[r2SCAN with HSE06 band edges] Ca/GaAs(001) Schottky contact (remark: this method failed a lab check: a barrier's change between two contacts on one III–V crystal; this method failed a lab check: a barrier's change between two nitrides or other such compounds on Si or Ge): Schottky barrier height for electrons = -0.0742 eV, Schottky barrier height for holes = 1.30 eV [measured: Ca on GaAs: Schottky barrier for electrons = 0.56 eV (300 K, n-type, highest reported value)]
[r2SCAN+rVV10 with HSE06 band edges] tetragonal Pt2Si(101) contact on trigonal CaMg2Sb2(0001) (remark: this method failed a lab check: a barrier's change between two metals on one substrate): Schottky barrier height for electrons = 0.915 eV, Schottky barrier height for holes = 0.260 eV
[r2SCAN+rVV10 with HSE06 band edges] cubic Au(111) contact on cubic Y2O3(110) (remark: this method failed a lab check: a barrier's change between two metals on one substrate): Schottky barrier height for electrons = 3.27 eV, Schottky barrier height for holes = 2.41 eV
[r2SCAN+rVV10 with HSE06 band edges] tetragonal TaRu(110) contact on hexagonal Mg3BN3(10-12) (remark: this method failed a lab check: a barrier's change between two metals on one substrate): Schottky barrier height for electrons = 0.414 eV, Schottky barrier height for holes = 2.16 eV
[r2SCAN with HSE06 band edges] Li/InP(001) Schottky contact (remark: this method failed a lab check: a barrier's change between two contacts on one III–V crystal; this method failed a lab check: a barrier's change between two nitrides or other such compounds on Si or Ge): Schottky barrier height for electrons = -0.487 eV, Schottky barrier height for holes = 1.82 eV
[r2SCAN with HSE06 band edges] Ta3Sn/SiGe(001) Schottky contact (remark: this method failed its lab check): Schottky barrier height for electrons = 0.79 eV, Schottky barrier height for holes = 0.25 eV
[r2SCAN+rVV10 with HSE06 band edges] cubic TiN(100) contact on tetragonal ThCl4(001) (remark: this method failed a lab check: a barrier's change between two metals on one substrate): Schottky barrier height for electrons = 0.540 eV, Schottky barrier height for holes = 4.54 eV
[r2SCAN+rVV10 with HSE06 band edges] P-3m1 Sc2C(0001) on Pnma GeS(100) (remark: this method failed a lab check: a barrier's change between two metals on one substrate): Schottky barrier height for electrons = 0.52 eV, Schottky barrier height for holes = 1.17 eV
[r2SCAN with HSE06 band edges] Hf2Ni/InAlAs2(001) Schottky contact (remark: this method failed its lab check): Schottky barrier height for electrons = 0.63 eV, Schottky barrier height for holes = 0.73 eV
[r2SCAN+rVV10 with HSE06 band edges] trigonal Sb2Te(0001) contact on monoclinic In6S7(100) (remark: this method failed a lab check: a barrier's change between two metals on one substrate): Schottky barrier height for electrons = 0.340 eV, Schottky barrier height for holes = 0.365 eV
[r2SCAN+rVV10 with HSE06 band edges] cubic Cu(110) contact on trigonal MgCl2(0001) (remark: this method failed a lab check: a barrier's change between two metals on one substrate): Schottky barrier height for electrons = 1.69 eV, Schottky barrier height for holes = 5.32 eV
[r2SCAN+rVV10 with HSE06 band edges] P-62m TaN(10-10) on P3121 BaZnO2(0001) (remark: this method failed a lab check: a barrier's change between two metals on one substrate): Schottky barrier height for electrons = 0.545 eV, Schottky barrier height for holes = 3.44 eV
[r2SCAN+rVV10 with HSE06 band edges] orthorhombic Co2Si(001) contact on cubic CaO(100) (remark: this method failed a lab check: a barrier's change between two metals on one substrate): Schottky barrier height for electrons = 2.31 eV, Schottky barrier height for holes = 3.00 eV
[r2SCAN+rVV10 with HSE06 band edges] P6/mmm AlB2(0001) on P42/mnm SnO2(100) (remark: this method failed a lab check: a barrier's change between two metals on one substrate): Schottky barrier height for electrons = -0.465 eV, Schottky barrier height for holes = 3.32 eV
[r2SCAN with HSE06 band edges] Sr/AlP(001) Schottky contact (remark: this method failed a lab check: a barrier's change between two contacts on one III–V crystal; this method failed a lab check: a barrier's change between two nitrides or other such compounds on Si or Ge): Schottky barrier height for electrons = 0.31 eV, Schottky barrier height for holes = 1.95 eV
[DFT (r2SCAN)] P in place of Si at the interface of NiSi2(111) on Si(111), type A, 1.95×10¹⁴ per cm² (remark: the Fermi level reaches a band edge; a lone dopant may differ; an idealized interface; this method failed its lab check): Schottky barrier height for electrons = 0.03 eV, hole barrier height = 0.75 eV